Simulation summary

Formula  Space group  System  Method  Remark  Net magnetic moment [μB per atom]
ScIn(PO₄)₂  I4̄m2  -  r2SCAN meta-GGA  -  0.00
Mn₃Al₄  C2/m  -  r2SCAN meta-GGA  -  0.00
LiSCN  Pnma  -  r2SCAN meta-GGA  -  0.00
Sr₂YCr₃O₈  P4/mmm  -  r2SCAN+U  -  0.24
TaNb₇Mn₁₆Sn₈  F4̄3m  -  r2SCAN meta-GGA  -  1.38
Ba₂LaCo₂TaO₈  P4/mmm  -  r2SCAN meta-GGA  -  0.00
Fe₂Ga₂Ge₃  P4̄m2  -  r2SCAN meta-GGA  the magnetic order is undecided  0.74
Li₂BaAs  P4/nmm  -  r2SCAN+rVV10  -  0.00
Cu2GeTe2Se  Cc  -  r2SCAN meta-GGA  -  0.00
Sr₂Co₂N₃  Pmmm  -  r2SCAN meta-GGA  the magnetic order is undecided  0.00
β-RbCrCl₃  -  -  r2SCAN meta-GGA  -  0.80
molybdenum tribromide  P6₃/mcm  -  r2SCAN+U+rVV10  -  0.00
Ga2TaTe5  P21/m  -  r2SCAN+rVV10  -  0.00
Au5Mn2Sb  I4/mmm  -  r2SCAN+rVV10  -  0.00
SrMn₄O₈  C2/m  -  r2SCAN+U  -  1.08
Cs₂MnCl₂F₂  I4/mmm  -  r2SCAN+U+rVV10  -  0.00
europium thiosilicate  P2₁/m  -  r2SCAN meta-GGA  -  2.00
VFeNi₂  P4/mmm  biaxial ε∥ = -0.5%, (001) plane  DFT (PBEsol)  doubtful  0.22
CdSb₂Se₄  C2/m  -  r2SCAN meta-GGA  -  0.00
FeCo₇  Fm3̄m  -  DFT (PBEsol)  -  1.72
V₂CoNiSi₂  R3̄m  -  DFT (PBEsol)  -  0.19
Hf₅ZrN₆  P3̄m1  -  r2SCAN meta-GGA  -  0.00
Ni8Ga  I4/mmm  -  HSE06 hybrid DFT  doubtful: the cell isn't fully relaxed  0.63
Au₆AlSi  P1̄  -  r2SCAN meta-GGA  -  0.00